First-principles data

- orthorhombic Cl2 Mg1 (space group Pnnm): DFT (PBEsol) unit cell volume (Z = 2) 128.0 Å³
- hexagonal C2 Rb2 (space group P6̄2m): r2SCAN+rVV10 unit cell volume (Z = 3) 320.2 Å³
- trigonal Hf1 Se4 Te2 W2 (space group P3m1): r2SCAN+rVV10 unit cell volume 210.9 Å³, number of atoms in the cell 9
- monoclinic Hg3 S3 Se2 Zn2 (space group Cm): Stillinger-Weber (force field) unit cell volume (20 atoms) 480.0 Å³, volume per atom 24.00 Å³
- CaNb2B6 (space group P6/mmm): DFT (r2SCAN) unit cell volume (9 atoms) 90.18 Å³, volume per atom 10.02 Å³
- K3Ni4Ta3O17 (space group P3m1): DFT (r2SCAN) unit cell volume (Z = 1) 293.5 Å³
- trigonal B9 Li2 N9 Se8 Sn4 (space group P3m1): r2SCAN+rVV10 unit cell volume (Z = 1) 513.6 Å³, volume per atom 16.05 Å³
- tetragonal Ag2 Al1 Cu5 (space group I4/mmm): DFT (r2SCAN) unit cell volume 213.0 Å³, number of formula units Z 2